Q: What does r²SCAN give for RuTi₂ (P-3m1, no. 164)?
A: The volume of the conventional unit cell (Z = 2) is 91.29 Å³.

Task: estimate the r²SCAN result for C₄HfSiV₂ (P3m1, no. 156).
Answer: volume of the conventional unit cell (8 atoms) 96.76 Å³

Task: estimate the r²SCAN result for monoclinic CaGa₂O₄.
Answer: volume of the conventional unit cell 740.3 Å³ and number of formula units Z 8

Task: estimate the r²SCAN result for BrLa₃O₄ (Cm, no. 8).
Answer: volume of the conventional unit cell (16 atoms) 316.5 Å³

Task: estimate the r²SCAN result for CsBSe3 (P21/c).
Answer: volume of the conventional unit cell (Z = 4) 595.0 Å³

Q: What does r²SCAN give for CsN₃₆Si₁₈TaTiW₇ (P-6m2, no. 187)?
A: The volume of the conventional unit cell (64 atoms) is 854.4 Å³.

Q: What does r²SCAN give for Ca2Ti3O8 (P63mc)?
A: The volume of the conventional unit cell is 331.0 Å³ and the number of formula units Z is 2.

Q: What does PBEsol give for CdMnSe₂ (Cm, no. 8)?
A: The volume of the conventional unit cell (Z = 2) is 205.6 Å³.